Simulation summary

Crystal & Symmetry & System & Theory & Remark & Result \\
\hline
tetragonal Sr2Ca2Bi2Se (strontium calcium bismuth selenide) & #139 & valence-band holes & r2SCAN with spin–orbit coupling & The undoped crystal's own electrons and holes change the coefficient by 10 μV/K or more up to 10¹⁸ per cm³ at 900 K, and the second set's often at heavier doping and lower temperature too. Those values hang on the gap, and on giving electrons and holes the same relaxation time. r2SCAN usually makes a gap too narrow. HSE06 gives these bands a gap of 0.48 eV & maximum S²σ/τ at 300 K for abs(S) ≥ 100 μV/K 2.4 ×10¹⁰ W/(m K² s) \\
hexagonal La(OH)3 & - & n-type conduction & r2SCAN with spin–orbit coupling & - & (PF/τ)_max (300 K) 3.2 ×10¹⁰ W/(m K² s); (PF/τ)_max (600 K) 8.4 ×10¹⁰ W/(m K² s); (PF/τ)_max (900 K) 14 ×10¹⁰ W/(m K² s) \\
monoclinic CoGeS & #14 & n-type conduction & r2SCAN with spin–orbit coupling & The undoped crystal's own electrons and holes change the coefficient by 10 μV/K or more up to 10¹⁹ per cm³ at 300 K, up to 10²⁰ at 600 K and up to 10²¹ at 900 K, and the second set's often at heavier doping and lower temperature too. Those values, of which some even have their sign reversed, hang on the gap, and on giving electrons and holes the same relaxation time. r2SCAN usually makes a gap too narrow. HSE06 gives these bands a gap of 0.39 eV & (PF/τ)_max (300 K) 20 ×10¹⁰ W/(m K² s); (PF/τ)_max (600 K) 45 ×10¹⁰ W/(m K² s); (PF/τ)_max (900 K) 49 ×10¹⁰ W/(m K² s) \\
MgCd4S5 & I-4 & electrons & r2SCAN with spin–orbit coupling & - & (PF/τ)_max (300 K) 1.8 ×10¹⁰ W/(m K² s); (PF/τ)_max (600 K) 4.9 ×10¹⁰ W/(m K² s); (PF/τ)_max (900 K) 8.8 ×10¹⁰ W/(m K² s) \\